First-principles data

compound, space group, case, functional, remark, E_f [eV/atom]
ZnAuPtNi, P4/mmm, 2/2 SL, r2SCAN, -, -0.24
GaMn8Ti7, R3m, -, r2SCAN, -, -0.15
BiLaO2Cl2, P4mm, -, r2SCAN, -, -2.48
LuRb3Br6, R-3, -, MS1, -, -1.99
CuLaTe2, P2_1/c, -, r²SCAN+rVV10, -, -1.18
ZnPtSr2, R3m, -, optB86b-vdW, doubtful: it includes the strain energy of another functional's geometry, -0.59
SnRb2SeTe, P2_1/m, -, PET-OMat-S (machine-learned potential), -, -0.85
Sn2Pt7MgP2, I4/mmm, -, r2SCAN, -, -0.60
CoGe2, C2/m, -, LAK, doubtful: it includes the strain energy of another functional's geometry, 0.23
C2H3CuN4, P2_1/c, -, r²SCAN+rVV10, -, -0.03
AuCoTe2, R-3m, -, r2SCAN, -, -0.06
AgGeSb2, Pm, spin-restricted, r²SCAN+rVV10, -, 0.06